Calculated properties

Crystal; Symmetry; System; Functional; Remark; Result
Al2Mo3O12; Pbcn; Mn on Mo's site, site 8d at 0.15 0.1 0.38; r2SCAN with HSE06 band edges; -; "transition level above valence band (0/-1) 3.00 eV; transition level below conduction band (0/-1) 2.29 eV"
a-Nb2O5; -; antimony atom occupying a niobium site (Sb_Nb), arithmetic mean over sites; HSE06; "this method failed its lab check; a learned potential made the glass; the carrier often lies away from the defect"; "transition level above valence band (+1/0) 0.98 eV; transition level below conduction band (+1/0) 3.34 eV"
alpha-quartz silicon dioxide; -; arsenic atom occupying a silicon lattice site neighboring a phosphorus atom occupying a silicon lattice site (As_Si–P_Si); HSE06; "the host may rearrange around As_Si–P_Si(0); the host may rearrange around As_Si–P_Si(-2)"; transition level above valence band (0/-2) 6.83 eV
CuPt-ordered In2AsP; R3m; carbon atom occupying a phosphorus lattice site (C_P); r2SCAN+rVV10 with HSE06 band edges; -; "transition level above valence band (0/-1) 0.02 eV; transition level below conduction band (0/-1) 0.81 eV"
rhombohedral Ba3Sc4O9; R-3m; barium on the scandium site (Ba_Sc), crystallographic site 6c, frac. coords. [0, 0, 0.16]; HSE06; further charges may be stable; "transition level above valence band (0/-1) 1.11 eV; transition level below conduction band (0/-1) 3.84 eV"
ScInS3; Cmc21; V on Sc's site; HSE06; -; "transition level above valence band (0/-1) 1.47 eV; transition level below conduction band (0/-1) 1.20 eV"
pyrochlore lanthanum hafnium oxide; -; niobium atom occupying a hafnium lattice site (Nb_Hf); HSE06; -; "transition level above valence band (+1/0) 4.06 eV; transition level below conduction band (+1/0) 1.92 eV; transition level above valence band (-2/-3) 5.33 eV"
SrTiO3; P4mm; Cl on O's site, site 1b at 0.5 0.5 0.02; r2SCAN with HSE06 band edges; "further charges may be stable; By its imaginary polar vibration the perfect crystal would distort at 0 K, and these numbers are for the undistorted form"; "transition level above valence band (+1/0) 3.36 eV; transition level below conduction band (+1/0) 0.00 eV"
triclinic Sn(PF6)F; P1; fluorine vacancy (V_F), on the 1a site, fractional coordinates 0.54, 0.92, 0.87; r2SCAN+rVV10 with HSE06 band edges; further charges may be stable; "transition level above valence band (+1/-1) 4.05 eV; transition level below conduction band (+1/-1) 2.19 eV"
monoclinic Ca11Al14O32; C2; silicon atom occupying an aluminum lattice site (Si_Al), crystallographic site 4c, frac. coords. [0.02, 0.13, 0.29]; r2SCAN with HSE06 band edges; -; "transition level above valence band (+1/0) 4.70 eV; transition level below conduction band (+1/0) 0.20 eV"
rhombohedral Y3ScO6; R-3; oxygen vacancy (V_O), Wyck. 18f, x/a = 0.03, y/b = 0.21, z/c = 0.4; r2SCAN with HSE06 band edges; further charges may be stable; "transition level above valence band (-1/-2) 6.03 eV; transition level below conduction band (-1/-2) 0.19 eV"
antifluorite magnesium silicide; -; silicon vacancy (V_Si); DD-RSH-CAM; further charges may be stable; "transition level above valence band (+2/+1) 0.50 eV; transition level below conduction band (+2/+1) 0.04 eV; transition level above valence band (+1/0) 0.54 eV; transition level below conduction band (+1/0) 0.00 eV"
ThNI; P4/nmm; Th vacancy; r2SCAN+rVV10 with HSE06 band edges; -; "transition level above valence band (+2/+1) 1.32 eV; transition level below conduction band (+2/+1) 2.39 eV; transition level above valence band (+1/-4) 1.66 eV; transition level below conduction band (+1/-4) 2.06 eV"
MgCdTe2; Cm; interstitial H; HSE06; -; "transition level above valence band (+1/-1) 1.30 eV; transition level below conduction band (+1/-1) 1.09 eV"
Ge2SiS4; P21/c; S on Si's site; r2SCAN+rVV10 with HSE06 band edges; -; "transition level above valence band (+2/0) 0.86 eV; transition level below conduction band (+2/0) 2.18 eV; transition level above valence band (-1/-2) 1.68 eV; transition level below conduction band (-1/-2) 1.36 eV"
andalusite (Al2SiO5); -; silicon vacancy (V_Si); r2SCAN with HSE06 band edges; further charges may be stable; "transition level above valence band (-1/-2) 3.50 eV; transition level below conduction band (-1/-2) 3.33 eV; transition level above valence band (-2/-3) 4.02 eV; transition level below conduction band (-2/-3) 2.81 eV; transition level above valence band (-3/-4) 4.97 eV; transition level below conduction band (-3/-4) 1.85 eV"